Computed values

Ta-Zr compound Ta2Zr5 (I4/mmm, no. 139) / r2SCAN-L / unit-cell volume: 306.5 Å³ / number of atoms in the cell: 14
BaSrPb2O6 (barium strontium lead oxide) (P4/mmm, no. 123) / DFT (PBE) / unit-cell volume: 162.0 Å³ / number of formula units Z: 1